Calculated properties

crystal  symmetry  method  result
TiRhPtSn  #119  r2SCAN  average Bader charge of Ti 1.46 e; average Bader charge of Rh -0.73 e; average Bader charge of Pt -1.18 e; average Bader charge of Sn 0.44 e
ZrTi12Sn3  #47  r2SCAN  average Bader charge of Zr -0.29 e; average Bader charge of Ti 0.48 e; average Bader charge of Sn -1.81 e
Y2Ag2SeS3  Cm  r2SCAN  average Bader charge of Ag 0.33 e; average Bader charge of Y 2.03 e; average Bader charge of Se -1.11 e; average Bader charge of S -1.21 e
Mg2CoPt9  #123  r2SCAN  average Bader charge of Mg 1.66 e; average Bader charge of Co 0.79 e; average Bader charge of Pt -0.46 e
LaPtIn  #62  r2SCAN  average Bader charge of La 1.50 e; average Bader charge of Pt -1.64 e; average Bader charge of In 0.14 e
MgCu2  #194  r2SCAN  average Bader charge of Mg 1.56 e; average Bader charge of Cu -0.78 e
CaLa2Pt4Ga3  #115  r2SCAN  average Bader charge of Ca 1.29 e; average Bader charge of La 1.65 e; average Bader charge of Pt -1.33 e; average Bader charge of Ga 0.25 e
Sr3Au4In2Ga2  #164  r2SCAN  average Bader charge of Sr 1.42 e; average Bader charge of Au -1.24 e; average Bader charge of In 0.45 e; average Bader charge of Ga -0.11 e
KPu2I6  #162  r²SCAN+U  average Bader charge of K 0.86 e; average Bader charge of Pu 1.65 e; average Bader charge of I -0.69 e
Ag6In3Al  #11  r2SCAN  average Bader charge of Ag -0.27 e; average Bader charge of In 0.23 e; average Bader charge of Al 0.94 e
La2IrPdAu  #129  r2SCAN  average Bader charge of La 1.52 e; average Bader charge of Ir -1.66 e; average Bader charge of Pd -0.38 e; average Bader charge of Au -1.01 e
NiGa2MoO6  #15  r²SCAN+U  average Bader charge of Ni 1.35 e; average Bader charge of Ga 1.94 e; average Bader charge of Mo 2.40 e; average Bader charge of O -1.27 e
RbSrMgI5  #15  r²SCAN+rVV10  average Bader charge of Rb 0.85 e; average Bader charge of Sr 1.55 e; average Bader charge of Mg 1.65 e; average Bader charge of I -0.81 e
Ce3Sn5  #63  r2SCAN  average Bader charge of Ce 1.31 e; average Bader charge of Sn -0.79 e
YScSbSe  #160  r²SCAN+rVV10  average Bader charge of Y 1.59 e; average Bader charge of Sc 1.60 e; average Bader charge of Sb -1.63 e; average Bader charge of Se -1.56 e
Sr3PdBi2  #62  r²SCAN+rVV10  average Bader charge of Sr 1.36 e; average Bader charge of Pd -0.96 e; average Bader charge of Bi -1.55 e
Ta4Pd2N  Fd-3m  r2SCAN  average Bader charge of Ta 1.09 e; average Bader charge of Pd -1.24 e; average Bader charge of N -1.90 e
CaRu4B4  #86  r2SCAN  average Bader charge of Ca 1.43 e; average Bader charge of Ru -0.12 e; average Bader charge of B -0.24 e
NaCu3MnS4  #215  r2SCAN  average Bader charge of Na 0.85 e; average Bader charge of Cu 0.57 e; average Bader charge of Mn 1.15 e; average Bader charge of S -0.93 e
KTb(C2O4)(SO4)·H2O  #14  r²SCAN+rVV10  average Bader charge of K 0.89 e; average Bader charge of Tb 2.34 e; average Bader charge of H 0.64 e; average Bader charge of C 1.76 e; average Bader charge of S 4.11 e; average Bader charge of O -1.35 e
Ce8C3O4N  #166  r2SCAN  average Bader charge of Ce 1.67 e; average Bader charge of C -1.95 e; average Bader charge of O -1.43 e; average Bader charge of N -1.78 e
Fr3Rh2H9  #194  r2SCAN  average Bader charge of Fr 0.83 e; average Bader charge of Rh 0.19 e; average Bader charge of H -0.32 e
Y2RuZn6  P-3m1  r2SCAN  average Bader charge of Y 1.65 e; average Bader charge of Ru -1.09 e; average Bader charge of Zn -0.37 e
C24H12I4N2  #2  r²SCAN+rVV10  average Bader charge of C 0.04 e; average Bader charge of N -1.32 e; average Bader charge of I 0.20 e
LaMg3Zn3  #176  r2SCAN  average Bader charge of La 1.25 e; average Bader charge of Mg 1.15 e; average Bader charge of Zn -1.56 e
K2AgNbS4  #70  r²SCAN+rVV10  average Bader charge of K 0.86 e; average Bader charge of Ag 0.26 e; average Bader charge of Nb 1.85 e; average Bader charge of S -0.96 e
chenite Pb4Cu(SO4)2(OH)6  -  r²SCAN+U  average Bader charge of Pb 1.48 e; average Bader charge of Cu 1.27 e; average Bader charge of H 0.60 e; average Bader charge of S 4.04 e; average Bader charge of O -1.35 e
MoIr2  #62  r2SCAN  average Bader charge of Mo 1.06 e; average Bader charge of Ir -0.53 e
YRhIn4Ga  #123  r2SCAN  average Bader charge of Y 1.49 e; average Bader charge of Rh -1.00 e; average Bader charge of In 0.04 e; average Bader charge of Ga -0.64 e
(NH4)2PuCl6  #225  r²SCAN+rVV10  average Bader charge of N -1.14 e; average Bader charge of H 0.50 e; average Bader charge of Pu 2.18 e; average Bader charge of Cl -0.65 e
La4BiSbS2  #10  r²SCAN+rVV10  average Bader charge of La 1.57 e; average Bader charge of Bi -1.56 e; average Bader charge of Sb -1.66 e; average Bader charge of S -1.53 e
AgCu2PS4  #121  r2SCAN  average Bader charge of Ag 0.47 e; average Bader charge of Cu 0.56 e; average Bader charge of P 1.32 e; average Bader charge of S -0.73 e